SrPdIn2 (space group Cmcm) | r2SCAN meta-GGA | specific heat (300 K) 0.239 kJ/(kg K) | electronic part of the specific heat 1.2 J/(mol K)
CoNiSi4 (space group P4/mmm) | r2SCAN meta-GGA | specific heat (300 K) 0.555 kJ/(kg K) | electronic part of the specific heat 0.6 J/(mol K)
Mn2Ge (space group P6_3/mmc) | r2SCAN meta-GGA | specific heat (300 K) 0.402 kJ/(kg K) | electronic part of the specific heat 0.9 J/(mol K)
Sc4Ir7Ge6 (space group Im-3m) | r2SCAN meta-GGA | specific heat (300 K) 0.209 kJ/(kg K) | electronic part of the specific heat 5 J/(mol K)